Computed values

crystal & space group & case & theory & result \\
\hline
C10H12N4O5S2Zn & C2/c & - & r2SCAN+rVV10 & average Bader volume of Zn 10.6 Å^3; average Bader volume of C 8.0 Å^3; average Bader volume of O 16.5 Å^3; average Bader volume of N 15.1 Å^3; average Bader volume of H 4.2 Å^3; average Bader volume of S 26.1 Å^3 \\
Na/Ge(111) stack & - & - & r2SCAN meta-GGA & interface energy per unit area -0.198 J/m² \\
Pr₃AsS₅Cl₂ & Cc, no. 9 & at 300 kelvin & r2SCAN meta-GGA & a-axis κ_ph within one 100 nm crystallite 0.67 W/m-K; lattice thermal conductivity κ_L of an individual 100 nm crystallite along the b axis 0.79 W/m-K; κ_L ∥ c (within one 100 nm grain) 1.0 W/m-K \\
CsNa2As & Fm-3m & - & HSE06 hybrid DFT & electron band mass 0.11 m₀ \\